Computed values

[r2SCAN+rVV10] intermetallic Ba3Bi4 (Cmcm): distance to the convex hull = 14 meV atom⁻¹, crystal binding energy relative to isolated atoms = 3.39 eV per atom, density of states at the Fermi level = 0.22 per eV per atom, bare Sommerfeld coefficient = 3.57 mJ/(mol K²), crystal density = 7.54 g/cm3, heat of formation with spin-orbit effects included = -0.985 eV per atom